Calculated properties

We ran GGA-PBE on FePrSi₂ [Cmcm, #63] (remark: 4f moments left out) and found that its net magnetic moment is 0.00 μB/formula unit.
When Cr₂FeScO₆ [R3, #146] is calculated with HSE06 (remark: not the ground state), the total spin moment is 11.00 μB per formula unit.
We ran r2SCAN+rVV10 on La₇Se₈ [Fm3̄m, #225] and found that its M_tot is 0.00 μB per formula unit.
When CoIr₂W [Ama2, #40] is calculated with HSE12s (remark: another spin order may be lower), the total magnetic moment per formula unit is 1.96 μB.
We ran r²SCAN on GdCuSi [P63/mmc] and found that its magnetic moment per formula unit is 7.14 μB.
When MoCrGaTe₄ [R3m, #160] is calculated with r²SCAN (remark: the magnetic order is undecided), the total magnetic moment per formula unit is 3.00 μB.
When AgY₂SiAs [R3m, #160] is calculated with r²SCAN, the net magnetic moment is 0.00 μB per formula unit.
We ran r2SCAN+U on Pt₂CoK₂S₄ [C2/m, #12] and found that its magnetic moment is 0.00 μB/formula unit.
We ran r²SCAN on La3AsO6 [Cmc21] and found that its total magnetic moment is 0.00 μB per formula unit.
When CrLuO₄ [C2/c, #15] is calculated with GGA-PBEsol (remark: doubtful: it relaxed to a cell whose proportions differ from the given one's by over 8%; another spin order may be lower), the total spin moment per formula unit is 1.00 μB.
We ran r2SCAN+U on Ti₂CoBa₂O₇ [C2/c, #15] and found that its total spin moment is 0.00 μB/formula unit.
When Al₂Mg₂Po₅ [C2, #5] is calculated with r²SCAN, the total magnetic moment is 0.00 μB per formula unit.
When UNiBa₂O₆ [Fm3̄m, #225] is calculated with r2SCAN+U (remark: the magnetic order is undecided), the total magnetic moment is 2.0 μB per formula unit.
We ran r²SCAN on CaNiSnO4 [Pnma] (remark: another spin order may be lower) and found that its net moment is 2.00 μB/formula unit.
We ran r2SCAN+rVV10 on LaPaO4 [P4/mmm] and found that its magnetic moment per formula unit is 0.00 μB.
When LiMnCl4 [P21212] is calculated with r2SCAN+U, the total magnetic moment is 4.00 μB per formula unit.